crystal	symmetry	theory	result
MgCdAgInS4	Cm	WC	conventional cell volume 379.8 Å³; number of formula units Z 2
NaAuTe2	C2/m	r2SCAN	conventional cell volume (8 atoms) 253.8 Å³
Sn2HfSiO8	P2	r2SCAN+rVV10	conventional cell volume 129.3 Å³; number of atoms in the cell 12
CoNiGe2	Pmc2_1	PBE	conventional cell volume 108.0 Å³; number of formula units Z 2
MgZnSn2O6	R3	MACE-MPA-0+D3(BJ) (machine-learned potential)	conventional cell volume (hexagonal axes) 346.4 Å³; number of formula units Z 3
Li2TlGaS4	I-4	PBEsol	conventional cell volume 343.4 Å³; number of atoms in the cell 16
As2S2Se	P2_1/c	HSE06+D3	conventional cell volume (Z = 4) 508.9 Å³; volume per atom 25.45 Å³
BeHgGeS4	I-4	PBEsol	conventional cell volume (Z = 2) 286.0 Å³